B2 AuTi by MS0 -> calculated band gap 0.0 eV
Pd6AgAu5 (Cmmm) by r²SCAN -> plasma frequency 5.41 eV, rms Fermi velocity 5.52 ×10⁵ m/s, resistivity times mean free path 11.5 ×10⁻¹⁶ Ω m², lowest plasma frequency 5.17 eV, highest plasma frequency 5.66 eV, resistivity times mean free path along best axis 11.2 ×10⁻¹⁶ Ω m²
AlNi2Zr2Sb (I-42d) by r²SCAN (remark: signs depend on the cell's orientation) -> second-harmonic coefficient (d14) 403 pm/V
Ga2MnMgCa (P4/mmm) by r²SCAN -> calculated band gap 0.0 eV
cubic diamond (C), pair made of the carbon self-interstitial and substitutional phosphorus by HSE (remark: P_C–C_i(0) is lower with its parts further apart) -> binding energy (positive if they attract) (between neutral defects) 3.65 eV
Al12P17W51Y20 metallic glass by r²SCAN (remark: a learned potential made the glass; the alloy has partly unmixed; this method failed its lab check) -> total thermal conductivity (600 K) 6.89 W/(m K)
Cu3SbP4O16 (Pm) by r²SCAN -> energy above hull 81 meV/atom, cohesive energy 4.78 eV/atom, density 4.24 g/cm³, formation energy with spin-orbit coupling -1.728 eV/atom
Al2NaRbBr8 (R-3) by HSE -> calculated band gap 5.6 eV
PuMgRbCl6 (P-31c) by r²SCAN+rVV10 -> site moments (Pu) 4.71 μB
KMnC3N3 (P21/c) by r²SCAN -> energy above hull 138 meV/atom, cohesive energy 5.37 eV/atom, density 2.28 g/cm³
ε-TaN (P-62m), lutetium incorporated on the tantalum sublattice (6-fold site), sublattice concentration 1/18 by r²SCAN -> density of states within about 0.4 eV of the Fermi level 0.122 states/eV per atom
PtYSi2 (Cmcm) by r²SCAN -> calculated band gap with spin-orbit coupling 0.00 eV
Rb2XeF8 (Imm2) by r²SCAN -> mean electron mass 5.30 m_e
half-Heusler PtHoSb by r²SCAN+rVV10 (remark: 4f moments left out) -> net moment 0.0 μB/atom
HfNa8Sb4 (Fd-3m) by HSE -> calculated least direct gap 1.93 eV, calculated band gap with spin-orbit coupling 1.72 eV, calculated least direct gap with spin-orbit coupling 1.72 eV
Ag4MgCa (C2/m) by r²SCAN -> energy of formation -0.1 eV/atom
SrZrCo2 (P4/mmm) by GGA-PBEsol -> net moment 0.1 μB/atom
GaP (100) contacted by ZrRu by r²SCAN with HSE06 band edges (remark: this method failed its lab check) -> electron barrier 1.01 eV, hole barrier 1.22 eV
ScFeCsS3 (Cmcm) by HSE -> calculated band gap 1.8 eV
HgCdMg2Se4 (Cm) by GGA-PBEsol -> calculated smallest direct gap 0.909 eV
InSb (110)/SiC2N4 (110) stack by r²SCAN+rVV10 with HSE06 band edges -> valence offset (film less substrate) 2.41 eV, conduction offset (film less substrate) -3.06 eV
SrLa2Sn2 (P4/mbm), (100) surface, 9.0 Å film by HISS (remark: doubtful: it includes the strain energy of another functional's geometry) -> surface energy 0.9 J/m2
TlAg2SbCl6 (R-3) by r²SCAN + SOC -> valence spin splitting 0.00 meV, valence spin splitting coefficient α 0.00 eV Å, conduction spin splitting 0.00 meV, conduction spin splitting coefficient α 0.00 eV Å
Sc2Ac2Si2C (I4/mmm) by HSE -> calculated band gap 0.0 eV